Computed values

orthorhombic Sc7In3 (Cmmm), wavelength: 633, thickness: 10
functional: r2SCAN+rVV10, for the best-conducting or the mean polarisation
remark: above a zero of ε1 at 0.59 eV that is too damped to count
energy of the first plasmon for the polarisation of highest conductivity or averaged over polarisations: 12.99 eV

rhombohedral W4N8H7 (R3m)
functional: r2SCAN, for the best-conducting or the mean polarisation
remark: above a zero of ε1 at 0.72 eV that is too damped to count
energy of the first plasmon for the polarisation of highest conductivity or averaged over polarisations: 5.66 eV

YB4 (P4/mbm)
functional: r2SCAN, for the best-conducting or the mean polarisation
energy of the first plasmon for the polarisation of highest conductivity or averaged over polarisations: 2.28 eV

monoclinic U2Mo2C3 (C2/m), wavelength: 633, thickness: 10
functional: r2SCAN, for the best-conducting or the mean polarisation
remark: above a zero of ε1 at 0.34 eV that is too damped to count
energy of the first plasmon for the polarisation of highest conductivity or averaged over polarisations: 17.37 eV